According to r2SCAN, Ge₂RhZn₂ in C2/m has a principal EFG component Vzz at the Rh site of 5.52 ×10²¹ V/m² and a η of the EFG at Rh of 0.36. According to r2SCAN, Al₂Co in I4/mmm has a principal EFG component Vzz at the Co site of -3.42 ×10²¹ V/m², a η of the EFG at Co of 0.00, a magnitude of the Co quadrupole coupling constant of 34.7 MHz, a highest-frequency Co NQR line of 7.44 MHz, a principal EFG component Vzz at the Al site of -0.77 ×10²¹ V/m² and a η of the EFG at Al of 0.00. At the r2SCAN level, AgRhTeO6 in P-31c shows a principal EFG component Vzz at the O site of -11.4 ×10²¹ V/m², a η of the EFG at O of 0.33, a magnitude of the O quadrupole coupling constant of 7.07 MHz and a highest-frequency O NQR line of 2.08 MHz. At the r2SCAN level, CaGa₃In in Pmn2₁ shows a principal EFG component Vzz at the Ca site of 1.76 ×10²¹ V/m², a η of the EFG at Ca of 0.25, a magnitude of the Ca quadrupole coupling constant of 1.73 MHz, a highest-frequency Ca NQR line of 0.369 MHz, a principal EFG component Vzz at the In site of 6.21 ×10²¹ V/m² and a η of the EFG at In of 0.74. According to r2SCAN, Ni₂PtRh₆ in C2/m has a principal EFG component Vzz at the Ni site of 1.00 ×10²¹ V/m², a magnitude of the Ni quadrupole coupling constant of 3.91 MHz and a highest-frequency Ni NQR line of 1.97 MHz. According to r2SCAN, Ba₂O₈Zr₃ in C2/m has a principal EFG component Vzz at the Ba site of -12.9 ×10²¹ V/m², a η of the EFG at Ba of 0.33, a magnitude of the Ba quadrupole coupling constant of 73.4 MHz and a highest-frequency Ba NQR line of 37.4 MHz. At the r2SCAN level, AlCCo₂Fe in P4/mmm shows a principal EFG component Vzz at the Al site of 0.25 ×10²¹ V/m², a η of the EFG at Al of 0.34, a magnitude of the Al quadrupole coupling constant of 0.900 MHz, a highest-frequency Al NQR line of 0.264 MHz, a principal EFG component Vzz at the C site of -0.06 ×10²¹ V/m² and a η of the EFG at C of 0.31. According to r2SCAN+rVV10, Rb3Hg2Cl5F2 in I4/mmm has a principal EFG component Vzz at the F site of 8.78 ×10²¹ V/m² and a η of the EFG at F of 0.00. According to r2SCAN, Co₆CuPt₁₂ in R3̄ has a principal EFG component Vzz at the Co site of 4.74 ×10²¹ V/m², a magnitude of the Co quadrupole coupling constant of 48.2 MHz, a highest-frequency Co NQR line of 10.2 MHz, a principal EFG component Vzz at the Cu site of -0.73 ×10²¹ V/m² and a η of the EFG at Cu of 0.00. According to r2SCAN+rVV10, Cs₂Po₂Zn in Ibam has a principal EFG component Vzz at the Cs site of 3.54 ×10²¹ V/m², a η of the EFG at Cs of 1, a magnitude of the Cs quadrupole coupling constant of 0.293 MHz, a highest-frequency Cs NQR line of 0.056 MHz, a principal EFG component Vzz at the Zn site of 0.78 ×10²¹ V/m² and a η of the EFG at Zn of 0.74. At the r2SCAN+U level, olivine FePO4 in Pnma shows a principal EFG component Vzz at the Fe site of -11.2 ×10²¹ V/m², a η of the EFG at Fe of 0.60, a principal EFG component Vzz at the P site of 1.17 ×10²¹ V/m² and a η of the EFG at P of 0.20. According to r2SCAN, Sr2PtGaN in P21/m has a principal EFG component Vzz at the Ga site of 15.2 ×10²¹ V/m², a η of the EFG at Ga of 0.85, a magnitude of the Ga quadrupole coupling constant of 62.8 MHz, a highest-frequency Ga NQR line of 34.9 MHz, a principal EFG component Vzz at the N site of 2.19 ×10²¹ V/m² and a η of the EFG at N of 0.20.